DFT results

BaCF (C2/m) was studied in r2SCAN, where its calculated Eg equals 3.58 eV. TiTaPdAu (No. 99) was studied in r2SCAN, where its mean interband ε″ (800–2500 nm) equals 23. Within r2SCAN+U shifted to the HSE06 gap, Na3Ni2ScO6 (C2/m) is found to have a n at 589 nm along the indicatrix axis 13° from the crystallographic c axis of 1.96, an index of refraction at 33° to the a-axis for a wavelength of 589 nm of 2.34 and a RI at 589 nm (along b) of 2.59. Within r2SCAN, Mg2TiRh5B2 (No. 127) is found to have an enthalpy of formation of -0.69 eV per atom.